BaRhIn3Sn in No. 51; r2SCAN; net moment: 0.00 μB per formula unit
InGeO in No. 225; r2SCAN; net moment: 0.00 μB per formula unit
ilmenite-type lithium niobate in No. 148; r2SCAN; net moment: 0.00 μB per formula unit
GdPtSb in F-43m; r2SCAN+rVV10; net moment: 0.00 μB per formula unit
Li6FeB4O10 in No. 2; r2SCAN (remark: another spin order may be lower); net moment: 4.0 μB per formula unit
CeRh3B2 in P6/mmm; PBE; net moment: 0.69 μB per formula unit
Sc3TaN4 in No. 194; r2SCAN; net moment: 0.00 μB per formula unit
Cs3Fe2Br9 in No. 194; r2SCAN+U+rVV10; net moment: 0.00 μB per formula unit
Ni2CuAg5Al2 in Pm; MS-B86bl (remark: another spin order may be lower); net moment: 0.80 μB per formula unit
CaBi2InO6 in No. 146; r2SCAN; net moment: 1.0 μB per formula unit
vanadium disilicide (VSi2) in No. 70; r2SCAN; net moment: 0.00 μB per formula unit
Mg32V7MoO40 in No. 83; r2SCAN+U (remark: the magnetic order is undecided); net moment: 1.00 μB per formula unit
Y3Fe2Mg in No. 123; TASK (remark: doubtful; another spin order may be lower); net moment: 3.71 μB per formula unit
nickel trifluoride (NiF3) in No. 148; r2SCAN; net moment: 1.0 μB per formula unit
Cu12IrO4(PO4)3 in No. 1; r2SCAN; net moment: 0.00 μB per formula unit
layered perovskite potassium tetrafluoronickelate(II); r2SCAN+rVV10; net moment: 0.00 μB per formula unit
ZrPt2 in No. 62; r2SCAN; net moment: 0.00 μB per formula unit
Mn2FeGe in No. 40; rVV10 (remark: another spin order may be lower); net moment: 4.73 μB per formula unit
Fe3PtB2 in No. 42; r2SCAN (remark: another spin order may be lower); net moment: 7.60 μB per formula unit
DyCoSn in Pnma; PBEsol (remark: 4f moments left out; the magnetic order is undecided); net moment: 0.00 μB per formula unit
RbGdW2O8 in No. 15; r2SCAN+U (remark: the magnetic order is undecided); net moment: 0.00 μB per formula unit
KNdO2 in R-3m; r2SCAN (remark: 4f moments left out); net moment: 0.00 μB per formula unit
Nb3Mo2CrC6 in C2/m; r2SCAN (remark: another spin order may be lower); net moment: 1.35 μB per formula unit
V2Mn2Ga in Pm; r2SCAN; net moment: 0.00 μB per formula unit